Compound & Symmetry & System & Functional & Remark & Result & experimental value \\
\hline
Pd2BiSb & P-6m2 & - & r2SCAN & - & imaginary part of the dielectric constant due to interband transitions at 3 eV 8.8; imaginary part of the dielectric constant due to interband transitions at 5 eV 5.4 & - \\
V2WMoC3 & Cm & - & r2SCAN & - & shear modulus 172 GPa; modulus of elasticity 426 GPa; Poisson ratio 0.24; D_calc 9.39 g/cc; modulus of hydrostatic compression 266 GPa; universal anisotropy index A^U 0.19 & - \\
Ca2FePt2 & Immm & - & r2SCAN & - & mean atomic volume 20.8 Å³ per atom & - \\
AgCuS6 & P-1 & neutral S monovacancy (next to 2 Cu and 1 S), 32-atom cell, from the pure elements & r2SCAN+D3(BJ) & - & formation energy 0.64 eV & - \\
SrCaSi & Pnma & - & r2SCAN + spin-orbit coupling & The undoped crystal's own electrons and holes change the coefficient by 10 μV/K or more up to 10¹⁸ per cm³ at 600 K and up to 10¹⁹ at 900 K, and the second set's often at heavier doping and lower temperature too. Those values, of which some even have their sign reversed, hang on the gap, and on giving electrons and holes the same relaxation time. r2SCAN usually makes a gap too narrow & undoped electrical conductivity over relaxation time at 600 K 0.0096 ×10¹⁸ per Ω m s; undoped electrical conductivity over relaxation time at 900 K 0.16 ×10¹⁸ per Ω m s & - \\
SrNi3(CO3)4 & R32 & - & r2SCAN+U & - & 1D u_rms(Sr) at 298 K 0.094 Å; 1D u_rms(Ni) at 298 K 0.076 Å; 1D u_rms(C) at 298 K 0.079 Å; 1D u_rms(O) at 298 K 0.101 Å & - \\
ordered Cd0.6Zn0.4Se0.4Te0.6 & R3m & -1.5% biaxial strain in the (0001) plane & r2SCAN+D3(BJ) & - & E_strain 3.787 meV per atom; half-trace of the in-plane stress tensor (compression negative) -1.397 GPa & - \\
Ti4CoGe & P4/mcc & - & r2SCAN & - & average interband contribution to Im(ε) in the 800–2500 nm range 40 & - \\
C12H8CdN2O4S & P-421m & - & r2SCAN+rVV10 & - & average atomic basin volume of nitrogen from Bader analysis 13.5 Å³; average atomic basin volume of hydrogen from Bader analysis 6.0 Å³; average atomic basin volume of cadmium from Bader analysis 14.7 Å³; average atomic basin volume of carbon from Bader analysis 11.4 Å³; average atomic basin volume of oxygen from Bader analysis 15.8 Å³; average atomic basin volume of sulfur from Bader analysis 3.5 Å³ & - \\
Y2FeNi9 & Cmmm & - & r2SCAN & - & number of electrons in occupied 4d states per Y atom 2.3; mean energy of the filled yttrium 4d states measured from the Fermi level -2.79 eV; number of electrons in occupied 3d states per Fe atom 6.6; mean energy of the filled iron 3d states measured from the Fermi level -3.35 eV; number of electrons in occupied 3d states per Ni atom 8.8; mean energy of the filled nickel 3d states measured from the Fermi level -2.00 eV & - \\
Co3B7O13Br & F222 & - & r2SCAN+U & - & energy separation to the next valence band of the same spin 0.00 eV & - \\
zincblende Ge0.5Si0.5 & - & Ge-site In & r2SCAN with HSE06 band edges & - & acceptor ionization energy (−1/0) 0.14 eV; (−1/0) thermodynamic transition level below the conduction band edge 0.95 eV & - \\
ordered Al0.5In0.5SiO3 & P312 & - & MACE-MPA-0+D3(BJ) (machine-learned potential) & - & wavenumber of the lowest-lying optical phonon at the Brillouin zone centre (negative if imaginary) 88.62 cm-1 & - \\
Sr2Sc2O5 & P4/mmm & -2% uniaxial strain along [100] & SCAN+rVV10 & - & average electron effective mass 0.75 m_0 & - \\
BaVS3 & Cc & - & r2SCAN and HSE06 & - & maximum e33 over all directions 0.51 C/m2; piezoelectric coefficient d33 maximized over crystal orientation 15.5 pC/N; largest shear piezoelectric modulus d 21.2 pC/N; magnitude of the piezoelectric charge constant under hydrostatic pressure 8.7 pC/N; maximum longitudinal piezoelectric voltage coefficient 109 mV m/N; highest electromechanical coupling constant K² (thickness mode) 3.8 % & - \\
amorphous 57SnO2–26.6In2O3–16.5ZnO (mol%) & - & - & r2SCAN+rVV10 & a learned potential made the glass; this method failed its lab check; its conductivities tend to be low & Allen-Feldman thermal conductivity at room temperature 0.825 W m-1 K-1; coefficient of thermal diffusivity at room temperature 0.327 mm²/s & - \\
Sc2MnCo5B2 & P4/mbm & - & r2SCAN & - & logarithmic derivative of the magnetic moment with respect to volume 1.56; modulus of hydrostatic compression 172 GPa & - \\
TaAu3 & P-6m2 & - & HSE06 & - & density of states within about 0.2 eV of the Fermi energy 0.332 states/eV per atom; average Fermi velocity 7.192 10⁵ m/s; structural energy difference relative to the P4/mmm form 47.81 meV per atom & - \\
InAl7As5Bi3 & R3m & on the lattice of InAl7As5Sb3 & PET-OMat-S+D3(BJ) (machine-learned potential) & - & wavenumber of the lowest-lying optical phonon at the Brillouin zone centre (negative if imaginary) 19.13 cm-1 & - \\
CsZnGaBr4 & P21/m & - & r2SCAN+rVV10 & - & electron m* (∥ a) 0.50 m_0; me*[010] 1.0 m_0; electron effective mass perpendicular to the ab plane 6.3 m_0 & - \\
ordered In0.5Ga0.5N & I-42d & Ga-site Mg, in equilibrium with the phases into which the crystal would decompose & r2SCAN with HSE06 band edges & - & energy of defect formation with the Fermi level at the gap centre 1.22 eV & - \\
Ba2SrAlO & P4/mmm & - & HSE06 & - & formation energy from the elements -1.11 eV atom⁻¹ & - \\
Zr6ZnBi2 & P-62m & - & r2SCAN & - & density of states within about 0.2 eV of the Fermi energy 0.506 states/eV per atom & - \\
VNi14Sn & P4/mmm & - & r2SCAN & - & μ0M 0.40 T; spin polarisation P(EF) -74 % & - \\
CsPb2CrBr8 & P-1 & - & r2SCAN+U+rVV10 & - & mean atomic volume 33.0 Å³ per atom & - \\
MgMnF4 & P21/c & - & r2SCAN+U & - & 1D u_rms(Mg) at 0 K 0.051 Å; 1D u_rms(Mn) at 0 K 0.045 Å; 1D u_rms(F) at 0 K 0.063 Å & - \\
GaAlTe3 (010) surface & Cc & - & r2SCAN+rVV10 & - & surface formation energy 0.47 J/m^2 & - \\
orthorhombic CaTiO3 & Pnma & - & r2SCAN & - & D_calc 4.06 g/cc; decomposition energy ΔEd (compound minus competing phases) -32 meV per atom; cohesive energy (E_coh) 6.50 eV atom⁻¹ & density 4 g/cm³ (perovskite, specific gravity) \\
In5AlAs2Sb4 & P3m1 & +2% biaxial strain in the (0001) plane & B3PW91 & - & calculated minimum vertical band gap 0.424 eV & - \\
Sc2PdIn & P4/mmm & - & r2SCAN & - & resistivity–mean free path product along the worst axis 16.2 ×10⁻¹⁶ Ω m² & - \\
Sc6Co5Zn & Immm & - & r2SCAN & - & formation energy from the elements -0.31 eV atom⁻¹ & - \\
Ta2MoO8 & Cmm2 & - & PET-OMat-S (machine-learned potential) & - & wavenumber of the lowest-lying optical phonon at the Brillouin zone centre (negative if imaginary) -290.6 cm-1 & - \\